Calculations on In2KNaPb3Th (space group Pmm2) with r²SCAN yield a net spin moment of 0.0 μ_B/atom.
With r2SCAN-L, we obtain for VMnIrPt (space group Pmmm) (remark: doubtful) a net spin moment of 0.4 μ_B/atom.
With r²SCAN, we obtain for GeSe4Si (space group P21/c) a net spin moment of 0.0 μ_B/atom.
With r2SCAN+U, we obtain for Ba3Mo2O8 (space group C2) a net spin moment of 0.0 μ_B/atom.
Calculations on orthorhombic ZnSnN2 (space group Pna21) with r2SCAN+rVV10 yield a net spin moment of 0.0 μ_B/atom.
With r²SCAN, we obtain for InLa14Zn (space group P4/mmm) a net spin moment of 0.0 μ_B/atom.
Calculations on F6PdSb (space group Fm-3m) with r²SCAN yield a net spin moment of 0.1 μ_B/atom.
Calculations on Mn2Si (space group Immm) with r²SCAN yield a net spin moment of 0.0 μ_B/atom.
With r²SCAN, we obtain for In3La2Sn3 (space group Pmmm) a net spin moment of 0.0 μ_B/atom.
Calculations on CdMnCl4 (space group R-3m) with r2SCAN+U+rVV10 yield a net spin moment of 0.8 μ_B/atom.
With r2SCAN+rVV10, we obtain for Ba2Rh3 (space group P-3m1) a net spin moment of 0.3 μ_B/atom.
Calculations on pyrochlore O7Ru2Y2 with GGA-PBEsol yield a net spin moment of 0.1 μ_B/atom.
With r²SCAN, we obtain for FeSn3Y (space group Cmmm) a net spin moment of 0.0 μ_B/atom.
Calculations on Mo4ReS9Te (space group Cm) (-1.6% biaxial strain in the (001) plane) with HSE03 yield a net spin moment of 0.1 μ_B/atom.
With r2SCAN+rVV10, we obtain for ZrSnF6 (space group P2/c) a net spin moment of 0.0 μ_B/atom.
With r²SCAN, we obtain for BaLa5In3 (space group P-62m) a net spin moment of 0.2 μ_B/atom.